Experimental results

compound, source, Sommerfeld coefficient [mJ/(mol K²)]
UCoGa5 (approximate value), measured, 10
Th, measured, 4.7
"UAlCo (P-62m, Fe2P type)", measured, 68
"Sc0.756In0.244 (P63/mmc, DO19, total at zero field, including spin-fluctuation enhancement)", measured, 22
"NiS (P63/mmc, NiAs type, approximate, metallic high-temperature or high-pressure phase)", measured, 6
Fe (1 to 20 K), measured, 5
"PrOs4Sb12 (filled skutterudite, approximate)", measured, 600
"U3Cu3Sn4 (I-43d, polycrystal, Y3Au3Sb4 type, C/T extrapolated to 0 K including low-temperature upturn, antiferromagnetic state)", measured, 1140
"Sc (P63/mmc, α (hcp), high purity, electrotransport refined; measured at 1-20 K)", measured, 10
"UPd2Al3 (normal state, extrapolated to 0 K)", measured, 170
Cd, measured, 0.71
"UGe2 (orthorhombic, residual value as T approaches 0 K)", measured, 35
"CeAl3 (P63/mmc, Ni3Sn type)", measured, 1620
"Ta (Im-3m, bcc)", measured, 5.9
"C (graphite, fit with T^2 surface term and T^3 lattice term)", measured, 0.013
PdH0.876, measured, 1.5
"URhGe (low-temperature C/T, includes magnetic excitations)", measured, 160
Cr, measured, 1.5